Computed values

When ClH₃O₅ (P2₁/c, #14) is calculated with r²SCAN+rVV10 shifted to the HSE06 gap, the long-wavelength refractive index is 1.57, the high-frequency dielectric constant is 2.47, the n at 589 nm is 1.58, the optical anisotropy Δn in the long-wavelength limit is 0.037, the Δn(589 nm) is 0.038 and the Abbe number V_d is 80.
We ran PBEsol+DMFT on Ru₃Ti (Pm3̄m, #221) and found that its largest lasting magnetic moment of any d shell in the paramagnetic regime is 0.157 Bohr magnetons, its maximum equal-time d-shell moment is 1.562 Bohr magnetons and its quasiparticle mass renormalisation is 1.225.
When CsGa₃ (I4̄m2, #119) (temp. 300 K) is calculated with r2SCAN meta-GGA, the ω at 50% κ_ph accumulation (100 nm grains) is 41 cm-1 and the ω at 90% κ_ph accumulation (100 nm grains) is 95 cm-1.
We ran r²SCAN+rVV10 on Sr₂Te₄Zr (Pbam, #55) and found that its electron effective mass m* is 0.61 m_e.
When Al₂Ga₂Nd (I4/mmm, #139) is calculated with r2SCAN meta-GGA, the L* value is 81, the CIELAB red-green coordinate a* is 1, the b* is 1 and the chroma C* is 1.
When Al₂CuY (R3̄m, #166) is calculated with r2SCAN meta-GGA, the incompressibility is 95 GPa.
We ran r2SCAN meta-GGA on Al₄Fe₇Ga (P3̄m1, #164) and found that its maximum local magnetic moment is 2.63 Bohr magnetons, its μ_0M is 1.29 T, its modulus of the electron spin polarization P(E_F) is 52 % and its energy of the lowest non-ferromagnetic order relative to the ferromagnetic state is 23 meV per magnetic atom.
When YNi2As2 (P4/nmm) is calculated with r2SCAN meta-GGA, the (ρλ)_max (worst transport axis) is 31.7 ×10⁻¹⁶ Ω m².
We ran r2SCAN meta-GGA on Fe₄Pd₇Pt (P1̄, #2) and found that its mean atomic volume is 14.2 Å3/atom.
We ran r²SCAN+rVV10 on Mg3CdTe4 (P-4m2) and found that its direction-averaged CLTE at room temperature (full QHA with r2SCAN) is 5.0 ppm/K, its fraction of the positive contribution to thermal expansion canceled by modes with negative Grüneisen parameters at room temperature (r2SCAN) is 48 % and its adiabatic temperature change with pressure dT_ad/dP (300 K, r2SCAN with dispersion) is 3.76 K/GPa.
We ran r²SCAN+rVV10 on Cl₆GeKSc (P3̄1c, #163) and found that its enthalpy of formation is -1.95 eV atom⁻¹.
When InNa₃O₈P₂ (C2/m, #12) is calculated with r2SCAN meta-GGA, the C44 is 32.1 GPa, the C55 is 48.5 GPa, the C66 is 38.7 GPa, the C15 is 5.4 GPa, the C25 is 9.8 GPa and the C35 is 6.2 GPa.
We ran r2SCAN meta-GGA on amorphous Si81P19 oxide (remark: a learned potential made the glass) and found that its ε(0) is 4.049.
When CdSbTl (Pnma, #62) is calculated with r²SCAN+rVV10, the computed energy gap including spin-orbit interaction is 0.00 eV.
When Ga₅Sc₂Zn (Pbam, #55) is calculated with r2SCAN meta-GGA, the small-sphere absorption in water over the 400–700 nm range is 9.0 μm²/μm³ and the small-sphere absorption in water over the 700–1350 nm range is 3.6 μm²/μm³.
We ran r2SCAN meta-GGA on GdY3Ni4 (Pm) and found that its Drude plasma energy ħΩ_p is 3.23 eV, its root mean square (RMS) electron velocity on the Fermi surface is 3.40 ×10⁵ m/s, its λ × ρ_0 is 17.1 ×10⁻¹⁶ Ω m², its minimum plasma energy ħω_p is 2.59 eV, its maximum plasma energy ħω_p is 3.54 eV and its product of bulk resistivity and mean free path (ρ_0λ) along the optimal axis is 14.4 ×10⁻¹⁶ Ω m².